First-principles data

Crystal; Space group; Method; Remark; Result
CaCuO2Br; Cmmm; r²SCANh; -; cell volume V (Z = 4) 354.6 Å³
PbZn3S2Se2; Cmm2; LDA; -; "volume of the unit cell (Z = 2) 358.1 Å³; volume per atom 22.38 Å³"
Ca7SnGe12O32; Cm; HSE; -; "conventional cell volume 1237 Å³; number of formula units Z 2"
triclinic LuMoO4; P-1; r²SCAN0; -; "cell volume (Z = 2) 148.8 Å³; volume per atom 12.40 Å³"
cubic TaFe4Zn; F-43m; r²SCAN; doubtful; volume of the unit cell (24 atoms) 305.5 Å³
triclinic Li4Cr2TcO7; P-1; r²SCAN+rVV10; -; conventional cell volume (Z = 1) 120.5 Å³
hexagonal Sc5Pb3; P63/mcm; optB88-vdW; -; unit-cell volume (16 atoms) 387.0 Å³
MgAl; R-3m; EAM (force field); -; "conventional cell volume (hexagonal axes) 115.5 Å³; number of formula units Z 3"
hexagonal CrMnP; P-62m; r²SCAN; -; "unit cell volume 117.8 Å³; number of formula units Z 3"
tetragonal BaSrHfSnO6; P4/nmm; GGA-PBEsol; -; "cell volume 278.3 Å³; number of atoms in the cell 20; volume per atom 13.92 Å³"
monoclinic Ge2TeSe4S2; C2; rVV10; -; unit cell volume (18 atoms) 442.5 Å³
rhombohedral ordered ZnSe0.5Te0.5; R3m; GGA-PBEsol; -; volume of the unit cell (hexagonal axes, 12 atoms) 301.8 Å³
WC-type VN; -; PET-MAD-S 1.6 (machine-learned potential); -; volume of the unit cell (Z = 1) 17.09 Å³
trigonal Sb25Te12; P-3m1; r²SCAN+D4; -; "cell volume 1173 Å³; number of formula units Z 1"
cubic Ba2LuOsO6; Fm-3m; r²SCAN; -; conventional cell volume (40 atoms) 574.4 Å³
rhombohedral ordered Sn0.4Ge0.2Si0.4; R-3m; HSE; -; "cell volume V (hexagonal axes, 30 atoms) 784.8 Å³; volume per atom 26.16 Å³"